Task: estimate the r²SCAN result for aluminium arsenate in I4_1md, #109.
Answer: total magnetic moment 0.00 μB per formula unit

Task: estimate the r²SCAN result for PuFeZn2H8 in P-3m1.
Answer: total magnetic moment 6.0 μB per formula unit